Simulation summary

metanatrolite (Al₂Na₂O₁₀Si₃) (C2, No. 5) by DFT (r2SCAN) => powder SHG coefficient 0.10 pm/V, maximum SHG coefficient d for parallel pump and harmonic polarizations 0.15 pm/V, Miller's delta 0.037 pm/V
LiH₂AsO₄ (lithium dihydrogen arsenate) (Pna2₁, No. 33) by DFT (r2SCAN) => powder SHG coefficient 0.41 pm/V, maximum SHG coefficient d for parallel pump and harmonic polarizations 0.98 pm/V, Miller's delta 0.148 pm/V
La2Cu2O2TeS (P4mm) by DFT (r2SCAN) => powder SHG coefficient 2.31 pm/V, maximum SHG coefficient d for parallel pump and harmonic polarizations 4.22 pm/V, Miller's delta 0.009 pm/V
AlCa₃Na₃P₄ (P6₃mc, No. 186) by DFT (r2SCAN) => powder SHG coefficient 12.3 pm/V, maximum SHG coefficient d for parallel pump and harmonic polarizations 21.9 pm/V, Miller's delta 0.080 pm/V
CdPSb (C2, No. 5) by DFT (r2SCAN) => powder SHG coefficient 42.7 pm/V, maximum SHG coefficient d for parallel pump and harmonic polarizations 67.4 pm/V, Miller's delta 0.013 pm/V
CdTe (P6422) by r²SCAN+rVV10 => powder SHG coefficient 0.00 pm/V, maximum SHG coefficient d for parallel pump and harmonic polarizations 0.00 pm/V
CuLa₃Se₇Sn (P6₃, No. 173) by DFT (r2SCAN) => powder SHG coefficient 16.6 pm/V, maximum SHG coefficient d for parallel pump and harmonic polarizations 18.3 pm/V, Miller's delta 0.046 pm/V
wurtzite-derived Mg2SbN3 (Cmc21) by DFT (r2SCAN) => powder SHG coefficient 2.84 pm/V, maximum SHG coefficient d for parallel pump and harmonic polarizations 4.81 pm/V, Miller's delta 0.045 pm/V